Task: estimate the HSE06 result for Fe on Ga's site next to Ge on Ga's site in wurtzite GaN in P63mc (remark: shallow levels aren't counted).
Answer: highest stable charge state q_max 1 e and lowest stable charge state q_min 0 e

Task: estimate the PBEsol result for ordered FeAl0.5Ga1.5 in C2.
Answer: max. atomic spin moment ms 0.495 μB